Crystal	Symmetry	Functional	Energy offset between the first and second valence bands [eV]
Cd4SeS3	R3m	r2SCAN+rVV10	0.00
Cs2Li3Br5	C2/m	r2SCAN+rVV10	0.13
SbAsTe3	Pnma	r2SCAN+rVV10	0.15
Rb6OTe2	P-3m1	r2SCAN+rVV10	0.00